Calculated properties

ScMnFeCoC in Pmmm
functional: PBEsol+DMFT
coefficient of the T-linear term in the electronic heat capacity: 48.230 mJ/(mol K²)

ScVFe<sub>4</sub> in F-43m
functional: r2SCAN
hull distance: 51 meV atom⁻¹
E<sub>coh</sub> per atom: 4.65 eV per atom
density of states at the Fermi energy: 0.71 per eV per atom
band-structure Sommerfeld coefficient γ<sub>band</sub>: 10.08 mJ/(mol K²)
D<sub>calc</sub>: 6.41 g cm⁻³